Calculated properties

## Nd4FeGa12 in Im-3m
PBE results
unit cell volume: 674.9 Å³
number of formula units Z: 2

## Ga2Al3O8 in C2/m
PBEsol results
unit cell volume: 254.0 Å³
number of formula units Z: 2
volume per atom: 9.768 Å³

## CdCr2Se4 spinel
r²SCAN results
unit cell volume (56 atoms): 1263 Å³

## tetragonal CeC2
PBE+D3 results
unit cell volume: 87.24 Å³
number of atoms in the cell: 6

## Ti2Pd2GeSi in R3m
PET-OMat-S (machine-learned potential) results
unit cell volume (hexagonal axes): 621.1 Å³
number of atoms in the cell: 36

## Rh3TlPbS2 in R-3m
r²SCAN+rVV10 results
unit cell volume (hexagonal axes): 388.5 Å³
number of atoms in the cell: 21

## Fe3C in Pnma
LDA results
remark: doubtful
unit cell volume (16 atoms): 138.2 Å³

## Nb3SeS3 in Cm
r²SCAN+rVV10 results
unit cell volume: 255.6 Å³
number of atoms in the cell: 14